r2SCAN meta-GGA predicts that SrFeCoSi₂ (space group I4̄m2) has a mean spins with what they induce (Fe) of 1.17 μB and a mean spins with what they induce (Co) of 0.54 μB.

r2SCAN meta-GGA predicts that La₂RhPdAu (space group P2₁/m) has a unscreened plasma energy of free electrons of 2.95 eV, a least unscreened plasma energy over polarisations of 2.62 eV, a lowest plasmon of 10.96 eV, a sunlight absorbed by an opaque piece of 47 %, a daylight through a 10 nm film of 26 % and a width of hyperbolic range of 0.00 eV.